When delta-yttrium(III) sulfide is calculated with DFT-r2SCAN, the electron effective mass m_n* (density of states) is 0.88 m₀, the N_c at 300 K is 2.1e+19 cm^-3, the energy difference between the first and second conduction bands is 0.09 eV, the effective mass of a hole (m*_h) is 1.3 m₀, the valence band DOS mass is 1.2 m₀ and the hole effective density of states (Nv) at 300 K is 3.2e+19 cm^-3.

We ran DFT-r2SCAN on ScZr9In2 (P4/mmm) and found that its abs(C_Q) for In is 35.5 MHz and its In NQR frequency ν_NQR (highest line) is 5.92 MHz.

We ran r2SCAN+rVV10 on Pd(001)/orthorhombic perovskite-structured SrSnO₃(001) (remark: this method failed a lab check: a work of adhesion's change between two substrates) and found that its W_sep is 1.71 J/m2, its min(W_sep, 2γ_metal) is 1.71 J/m2 and its wetting angle is 101 degrees.

When Bi₂OS₂ (Ibam) is calculated with r2SCAN+rVV10, the exfoliation energy normalised by in-plane area is 33.8 meV Å⁻², the exfoliation energy is 132 meV per atom, the monolayer ionization energy is 5.17 eV and the monolayer EA is 3.36 eV.

When VCrMnRu intermetallic (F4̄3m) is calculated with DFT-r2SCAN, the colour parameter L* is 81, the redness (a*) is -2, the CIELAB b* (+ yellow, − blue) is 1 and the CIELAB chroma is 2.

When BaCuSn intermetallic (Imm2) is calculated with DFT-HSE06, the N(E) within ~0.2 eV of E_F is 0.212 states/eV per atom.

When Y2Cu6Ga (P-3m1) is calculated with DFT-r2SCAN, the principal EFG component V_zz at the Ga site is 2.21 ×10²¹ V/m², the Ga-site field-gradient asymmetry parameter is 0.00, the abs(C_Q) for Ga is 9.15 MHz and the Ga NQR frequency ν_NQR (highest line) is 4.57 MHz.

When an a-Ta₀.₉Si₀.₁O₂.₄₅/InGaAs₂ stack is calculated with r2SCAN with hybrid band edges (remark: a learned potential made the glass; this method failed its lab check), the conduction band offset (Ta₀.₉Si₀.₁O₂.₄₅ relative to InGaAs₂) is 1.94 eV and the valence band offset (barrier for holes) is 3.328 eV.

We ran r2SCAN+rVV10 on hafnium tin telluride (HfSnTe₄) (Cmc2₁) and found that its elastic stiffness constant C11 is 83.5 GPa, its elastic stiffness constant C12 is 14.5 GPa, its elastic stiffness constant C13 is 14.1 GPa, its elastic stiffness constant C22 is 28.0 GPa, its elastic stiffness constant C23 is 13.3 GPa and its elastic stiffness constant C33 is 64.1 GPa.

We ran r2SCAN+rVV10 on CuAlI₂Br₂ (C2) and found that its average QTAIM atomic volume of Cu is 16.3 Å^3, its average QTAIM atomic volume of Al is 6.1 Å^3, its average QTAIM atomic volume of I is 46.8 Å^3 and its average QTAIM atomic volume of Br is 38.2 Å^3.

When sodium nickel protactinium sulfide (Na₂Ni₂PaS₄) (C2/m) is calculated with DFT-r2SCAN, the electron effective mass m* is 2.00 m₀.

When C₁₇H₁₄O (P1̄) is calculated with r2SCAN+rVV10, the average QTAIM atomic volume of C is 10.6 Å^3, the average QTAIM atomic volume of H is 6.5 Å^3 and the average QTAIM atomic volume of O is 17.8 Å^3.